DFT results

## CaGa3 (Pm-3m, cubic)
DFT-LDA results
remark: without LO-TO splitting
highest optical phonon frequency at Γ: 243 1/cm

## LaMgAg (I4/mmm, tetragonal)
PET-MAD-S 1.6 (machine-learned potential) results
remark: doubtful: it relaxed to a cell whose proportions differ from the given one's by over 8%; without LO-TO splitting
highest optical phonon frequency at Γ: 255 1/cm